First-principles data

Ba2CoTeO6 in C2/m; r²SCAN+U; hole mass (along b): 4.5 m_e; hole mass (along a): 11 m_e